Within PBEsol+DMFT, cubic Ru [Fm-3m] is found to have a γ of 3.162 mJ/(mol K²). Experiment gives Ru (A3, P63/mmc) a Sommerfeld coefficient of 2.8 mJ/(mol K²). hexagonal YZr11 [P6/mmm] was studied in r2SCAN meta-GGA, where its E above hull equals 66 meV/atom, its atomization energy per atom equals 5.49 eV atom⁻¹, its electronic density of states at the Fermi level N(E_F) equals 1.02 per eV per atom, its bare Sommerfeld coefficient equals 28.7 mJ/(mol K²) and its calculated density equals 6.28 g cm⁻³. Hf3Ni4Sb2As2 [I-42m] was studied in r2SCAN meta-GGA, where its isochoric heat capacity C_V at T = 50 K equals 69 J/(mol K), its isochoric heat capacity C_V at T = 100 K equals 172 J/(mol K), its isochoric heat capacity C_V at T = 200 K equals 241 J/(mol K), its isochoric heat capacity C_V at T = 298 K equals 258 J/(mol K), its isochoric heat capacity C_V at T = 600 K equals 271 J/(mol K) and its isochoric heat capacity C_V at T = 1000 K equals 273 J/(mol K). monoclinic Cu5Au [Cm] was studied in r2SCAN meta-GGA, where its E above hull equals 47 meV/atom, its atomization energy per atom equals 3.80 eV atom⁻¹, its electronic density of states at the Fermi level N(E_F) equals 0.29 per eV per atom, its bare Sommerfeld coefficient equals 4.14 mJ/(mol K²), its calculated density equals 11.31 g cm⁻³ and its formation energy with SOC equals 0.010 eV atom⁻¹. Fe4Co3PdB4 [Amm2] (+3.6% shear strain between [100] and [010]) was studied in PBEsol+DMFT, where its γ equals 121.7 mJ/(mol K²). Within r2SCAN meta-GGA, orthorhombic TaAlB4 [Immm] is found to have an E above hull of 58 meV/atom, an atomization energy per atom of 6.42 eV atom⁻¹, an electronic density of states at the Fermi level N(E_F) of 0.15 per eV per atom, a bare Sommerfeld coefficient of 2.16 mJ/(mol K²), a calculated density of 7.86 g cm⁻³ and a formation energy with SOC of -0.367 eV atom⁻¹. Within r2SCAN meta-GGA, tetragonal Hf3Mn2Rh [P4/mmm] is found to have an E above hull of 77 meV/atom, an atomization energy per atom of 5.50 eV atom⁻¹, an electronic density of states at the Fermi level N(E_F) of 0.65 per eV per atom, a bare Sommerfeld coefficient of 9.18 mJ/(mol K²), a calculated density of 12.87 g cm⁻³ and a formation energy with SOC of -0.349 eV atom⁻¹. Within r2SCAN meta-GGA, tetragonal Cu2HgSiS4 [I-42m] is found to have an isochoric heat capacity C_V at T = 50 K of 57.6 J/(mol K), an isochoric heat capacity C_V at T = 100 K of 105.6 J/(mol K), an isochoric heat capacity C_V at T = 200 K of 157.6 J/(mol K), an isochoric heat capacity C_V at T = 298 K of 177.6 J/(mol K), an isochoric heat capacity C_V at T = 600 K of 193.6 J/(mol K) and an isochoric heat capacity C_V at T = 1000 K of 197.6 J/(mol K). Within r2SCAN+rVV10, harmonic, rhombohedral Mg3Al2Se6 [R-3m] is found to have a r2SCAN ratio of the top to the bottom of the first phonon gap (1 if gapless) of 1.17, a zero-point energy (r2SCAN) of 35.7 meV/atom and a vib. entropy (298 K, r2SCAN) of 348 J/(mol K). LaIr5 [P6/mmm] was studied in r2SCAN meta-GGA, where its E above hull equals 81 meV/atom, its atomization energy per atom equals 6.90 eV atom⁻¹, its electronic density of states at the Fermi level N(E_F) equals 1.24 per eV per atom, its bare Sommerfeld coefficient equals 17.58 mJ/(mol K²), its calculated density equals 17.11 g cm⁻³ and its formation energy with SOC equals -0.333 eV atom⁻¹. Within r2SCAN+rVV10, orthorhombic Cs2HgCl [Cmcm] is found to have an E above hull of 56 meV/atom, an atomization energy per atom of 2.14 eV atom⁻¹, an electronic density of states at the Fermi level N(E_F) of 0.60 per eV per atom, a bare Sommerfeld coefficient of 5.68 mJ/(mol K²), a calculated density of 4.63 g cm⁻³ and a formation energy with SOC of -1.247 eV atom⁻¹. cubic NiBe3 [Pm-3m] (element: Ni) was studied in r2SCAN, harmonic, at constant volume, where its harmonic heat capacity C_V at 298 K (r2SCAN) equals 71.6 J/(mol K). PdF2-type CoF2 was studied in r2SCAN+U, where its isochoric heat capacity C_V at T = 50 K equals 9.6 J/(mol K), its isochoric heat capacity C_V at T = 100 K equals 29.1 J/(mol K), its isochoric heat capacity C_V at T = 200 K equals 54.0 J/(mol K), its isochoric heat capacity C_V at T = 298 K equals 63.9 J/(mol K), its isochoric heat capacity C_V at T = 600 K equals 71.7 J/(mol K) and its isochoric heat capacity C_V at T = 1000 K equals 73.8 J/(mol K). Experimentally, CoF2 (rutile, P42/mnm) has a heat capacity of 68.78 J/(mol K) (298 K). hexagonal BaIr3Sn2 [P6/mmm] was studied in r2SCAN meta-GGA, where its E above hull equals 89 meV/atom, its atomization energy per atom equals 5.31 eV atom⁻¹, its electronic density of states at the Fermi level N(E_F) equals 0.31 per eV per atom, its bare Sommerfeld coefficient equals 4.44 mJ/(mol K²), its calculated density equals 12.52 g cm⁻³ and its formation energy with SOC equals -0.300 eV atom⁻¹. trigonal Y3BiSe2 [P-3m1] was studied in a learned potential, harmonic, on a structure that the potential relaxed and DFT didn't, where its upper-to-lower edge frequency ratio of the lowest phonon band gap (machine-learning potential, 1 if no gap) equals 1.15, its zero-point energy from a machine-learned potential equals 24.2 meV/atom and its vibrational entropy at 298 K from a machine-learning potential equals 236.4 J/(mol K). KTiS2 [R3m] was studied in r2SCAN meta-GGA, where its E above hull equals 48 meV/atom, its atomization energy per atom equals 4.44 eV atom⁻¹, its electronic density of states at the Fermi level N(E_F) equals 0.29 per eV per atom, its bare Sommerfeld coefficient equals 2.72 mJ/(mol K²) and its calculated density equals 2.98 g cm⁻³. Within r2SCAN meta-GGA, rhombohedral HgIn [R-3m] is found to have a vibrational entropy at 50 K of 38.2 J/(mol K), a vibrational entropy at 100 K of 68.0 J/(mol K), a vibrational entropy at 200 K of 101.2 J/(mol K), a vibrational entropy at 298 K of 121.0 J/(mol K), a vibrational entropy at 600 K of 155.6 J/(mol K) and a vibrational entropy at 1000 K of 181.2 J/(mol K). La2CrC2 [P42/mnm] was studied in r2SCAN meta-GGA, where its E above hull equals 137 meV/atom, its atomization energy per atom equals 5.41 eV atom⁻¹, its electronic density of states at the Fermi level N(E_F) equals 0.26 per eV per atom, its bare Sommerfeld coefficient equals 3.10 mJ/(mol K²) and its calculated density equals 6.90 g cm⁻³. Within r2SCAN meta-GGA, rhombohedral CaScS2 [R-3m] is found to have an E above hull of 47 meV/atom, an atomization energy per atom of 5.25 eV atom⁻¹, an electronic density of states at the Fermi level N(E_F) of 0.42 per eV per atom, a bare Sommerfeld coefficient of 3.96 mJ/(mol K²) and a calculated density of 3.10 g cm⁻³. monoclinic Sr3In2Bi4 [C2/c] was studied in r2SCAN+rVV10, where its E above hull equals 43 meV/atom, its atomization energy per atom equals 3.08 eV atom⁻¹, its electronic density of states at the Fermi level N(E_F) equals 0.006 per eV per atom, its bare Sommerfeld coefficient equals 0.135 mJ/(mol K²), its calculated density equals 6.73 g cm⁻³ and its formation energy with SOC equals -0.698 eV atom⁻¹. Within r2SCAN+U, orthorhombic Sr10Fe10O29 [Pmmm] is found to have an E above hull of 7 meV/atom, an electronic density of states at the Fermi level N(E_F) of 0.10 per eV per atom, a bare Sommerfeld coefficient of 11.8 mJ/(mol K²) and a calculated density of 5.48 g cm⁻³. HfAgAu6 [C2/m] was studied in r2SCAN meta-GGA, where its E above hull equals 26 meV/atom, its atomization energy per atom equals 3.99 eV atom⁻¹, its electronic density of states at the Fermi level N(E_F) equals 0.36 per eV per atom, its bare Sommerfeld coefficient equals 6.80 mJ/(mol K²), its calculated density equals 17.17 g cm⁻³ and its formation energy with SOC equals -0.280 eV atom⁻¹. Within PBEsol+DMFT, the (0001) trigonal Ta3W4Mo2 surface [P-3m1] (16.5 Å thick) is found to have a γ of 15.651 mJ/(mol K²). B2 ScAg was studied in r2SCAN meta-GGA, where its isochoric heat capacity C_V at T = 50 K equals 22.2 J/(mol K), its isochoric heat capacity C_V at T = 100 K equals 37.6 J/(mol K), its isochoric heat capacity C_V at T = 200 K equals 46.2 J/(mol K), its isochoric heat capacity C_V at T = 298 K equals 48.2 J/(mol K), its isochoric heat capacity C_V at T = 600 K equals 49.4 J/(mol K) and its isochoric heat capacity C_V at T = 1000 K equals 49.8 J/(mol K). Within PBEsol+DMFT, hexagonal Mo3Rh2Ni [P-6m2] is found to have a γ of 18.570 mJ/(mol K²). hexagonal BaRh3Cu2 [P6/mmm] was studied in r2SCAN meta-GGA, where its E above hull equals 46 meV/atom, its atomization energy per atom equals 4.41 eV atom⁻¹, its electronic density of states at the Fermi level N(E_F) equals 0.62 per eV per atom, its bare Sommerfeld coefficient equals 8.76 mJ/(mol K²) and its calculated density equals 9.14 g cm⁻³. tetragonal ScAsS [P4/nmm] was studied in r2SCAN meta-GGA, where its E above hull equals 59 meV/atom, its atomization energy per atom equals 4.80 eV atom⁻¹, its electronic density of states at the Fermi level N(E_F) equals 0.08 per eV per atom, its bare Sommerfeld coefficient equals 0.54 mJ/(mol K²) and its calculated density equals 4.62 g cm⁻³. Within PBEsol+DMFT, ZrTiAs2 [P-6m2] is found to have a γ of 4.244 mJ/(mol K²). cubic La4Rh6O19 [I23] was studied in r2SCAN meta-GGA, where its E above hull equals 10 meV/atom, its atomization energy per atom equals 5.44 eV atom⁻¹, its electronic density of states at the Fermi level N(E_F) equals 0.28 per eV per atom, its bare Sommerfeld coefficient equals 19.4 mJ/(mol K²) and its calculated density equals 6.80 g cm⁻³. Within r2SCAN+rVV10, bulk Janus 2H-MoSeS is found to have an isochoric heat capacity C_V at T = 50 K of 10.5 J/(mol K), an isochoric heat capacity C_V at T = 100 K of 31.5 J/(mol K), an isochoric heat capacity C_V at T = 200 K of 56.7 J/(mol K), an isochoric heat capacity C_V at T = 298 K of 65.4 J/(mol K), an isochoric heat capacity C_V at T = 600 K of 72.3 J/(mol K) and an isochoric heat capacity C_V at T = 1000 K of 73.8 J/(mol K). Within DFT (PBEsol), orthorhombic Zr3SnO8 [Immm] is found to have a mean linear thermal expansivity at room temperature of 2.761 10⁻⁶/K, a Grüneisen parameter at room temperature of 0.656, a molar heat capacity at constant pressure and 300 K of 232.7 J/(mol K) and a S(298.15 K) of 229.2 J/(mol K). Within a learned potential, harmonic, on a structure that the potential relaxed and DFT didn't, orthorhombic Al4CO4 [Cmc21] is found to have an upper-to-lower edge frequency ratio of the lowest phonon band gap (machine-learning potential, 1 if no gap) of 1, a zero-point energy from a machine-learned potential of 94.0 meV/atom and a vibrational entropy at 298 K from a machine-learning potential of 108.0 J/(mol K).